Calculated properties

1. Hf3AuIn2 (P4/mmm): DFT (r2SCAN) density of states at the Fermi energy including spin-orbit interaction 0.56 per eV per atom
2. PdAu2Zn (I4/mmm): DFT (r2SCAN) density of states at the Fermi energy including spin-orbit interaction 0.26 per eV per atom
3. CuSbTeO6 (P-31c, no. 163): DFT (r2SCAN) density of states at the Fermi energy including spin-orbit interaction 0.22 per eV per atom
4. Hf2VTe4 (C2/m, no. 12): r2SCAN+rVV10 density of states at the Fermi energy including spin-orbit interaction 0.37 per eV per atom
5. PdHg (P2_13, no. 198): DFT (r2SCAN) density of states at the Fermi energy including spin-orbit interaction 0.40 per eV per atom
6. AuIn6Sn2 (P-62m, no. 189): DFT (r2SCAN) density of states at the Fermi energy including spin-orbit interaction 0.40 per eV per atom
7. Ba2AuIn (P4/mmm, no. 123): DFT (r2SCAN) density of states at the Fermi energy including spin-orbit interaction 0.58 per eV per atom
8. BiMoO4 (Cmcm, no. 63): r2SCAN+U density of states at the Fermi energy including spin-orbit interaction 0.09 per eV per atom
9. Mg4GaSn4 (I4/mmm, no. 139): DFT (r2SCAN) density of states at the Fermi energy including spin-orbit interaction 0.43 per eV per atom
10. Ba2AuSb2 (C2/m, no. 12): r2SCAN+rVV10 density of states at the Fermi energy including spin-orbit interaction 0.05 per eV per atom
11. CuAu4Zn2Ge (R-3m, no. 166): DFT (r2SCAN) density of states at the Fermi energy including spin-orbit interaction 0.27 per eV per atom
12. HfTa3Si2 (Fmm2, no. 42): DFT (r2SCAN) density of states at the Fermi energy including spin-orbit interaction 0.56 per eV per atom, SOC-corrected cohesive energy 6.97 eV atom⁻¹